Simulation summary

Q: What does HSE06 give for a missing phosphorus atom in AgLa2P2O (C2/m) (site 4i at 0.45 0 0.55)?
A: The transition level above valence band (+1/0) is 0.58 eV and the transition level below conduction band (+1/0) is 0.00 eV.

Task: estimate the HSE06 result for chromium on the silicon site in orthorhombic SiS2.
Answer: transition level above valence band (0/-1) 1.60 eV and transition level below conduction band (0/-1) 2.24 eV